First-principles data

| formula | space group | case | method | surface energy [J/m2] |
|---|---|---|---|---|
| ScRu3Be2Al6 | P6/mmm | (10-11) surface | r2SCAN meta-GGA | 1.96 |